Compound, Space group, Method, "Coherence fraction κ_C/κ_L at 300 K (HSE06, BTE) [%]", HSE06 average phonon linewidth-to-frequency ratio at 300 K [%]
NpTi2O6, C2/m, Boltzmann equation in the hybrid HSE06, 7.87, 3.3